U₃Cu₄Ge₄ (#71) by r²SCAN → plasma frequency 1.41 eV, rms Fermi velocity ⟨v_F²⟩^(1/2) 1.77 ×10⁵ m/s, ρλ 50.1 ×10⁻¹⁶ Ω m², plasma frequency along the direction where it is lowest 1.15 eV, maximum plasma energy ħω_p 1.66 eV, product of bulk resistivity and mean free path (ρ0λ) along the optimal axis 35.9 ×10⁻¹⁶ Ω m²
Ag₄Zn₇Ga (#164) by r²SCAN → incompressibility 95 GPa
VCr₅ (#65) by r²SCAN (remark: metallic, and in good metals electrons carry most of the heat) → B/G ratio 1.19, compressional wave velocity 6.09 km s⁻¹, transverse acoustic velocity 3.83 km s⁻¹, average elastic wave velocity vm 4.22 km s⁻¹, Debye temperature TD 535 K, glass limit of κ_lat 1.4 W/m·K
K₃SnBr₆ (#148) by r²SCAN+rVV10 → ⟨V_Bader⟩(K) 22.3 Å^3, ⟨V_Bader⟩(Sn) 19.0 Å^3, ⟨V_Bader⟩(Br) 43.0 Å^3